DFT results

With HSE, we obtain for CsErS2 in R-3m a magnetic moment of 0.75 μB per atom.
With DFT-LDA, we obtain for TiMoGe2Si2 in Amm2 (+2% uniaxial strain along [001], other dimensions held) a density of states within about 0.2 eV of the Fermi level of 0.442 states/eV per atom, an energy relative to the unstrained cell of 6.040 meV/atom and a uniaxial stress, positive in tension of 6.696 GPa.
With r²SCAN, we obtain for LaTmS3 in P21/m, #11 a mean Bader basin volume (La) of 20.4 Å³, a mean Bader basin volume (Tm) of 14.5 Å³ and a mean Bader basin volume (S) of 27.3 Å³.
With r²SCAN, we obtain for Y2Ru3 in Cmce a wavelength (dip in reflectance) of 580 nm and a reflectance (dip in reflectance) of 55 %.